With HSE06+SOC, we obtain for hexagonal WSi2 (P6222) an intrinsic electron or hole concentration at room temperature of 9.3e+15 cm^-3, an intrinsic electron or hole concentration at 600 K of 1.5e+18 cm^-3 and an intrinsic electron or hole concentration at 900 K of 1.3e+19 cm^-3.

With r2SCAN+SOC, we obtain for delafossite-type copper tantalum nitride (remark: The undoped crystal's own electrons and holes change the coefficient by 10 μV/K or more up to 10¹⁸ per cm³ at 600 K and up to 10¹⁹ at 900 K, and the second set's often at heavier doping and lower temperature too. Those values hang on the gap, and on giving electrons and holes the same relaxation time. r2SCAN usually makes a gap too narrow. HSE06 gives these bands a gap of 1.45 eV) an intrinsic electron or hole concentration at 600 K of 8.3e+16 cm^-3 and an intrinsic electron or hole concentration at 900 K of 2e+18 cm^-3.